First-principles data

glassy O0.4545Si0.3636N0.1818, Br dopant on an O site, mean over sites / HSE06 (remark: this method missed its lab check in oxides; a learned potential made the glass; HSE06 spreads holes too much in silica; only 3 of 6 sites gave a value) / vertical level above valence band (charge 0 to +1) 0.75 eV / vertical level below conduction band (charge 0 to +1) 4.82 eV / vertical level above valence band (charge 0 to -1) 4.79 eV / vertical level below conduction band (charge 0 to -1) 0.78 eV